According to MACE-MPA-0 (machine-learned potential), Ba2PdO3 (Immm) has a formation energy from the elements of -2.06 eV/atom.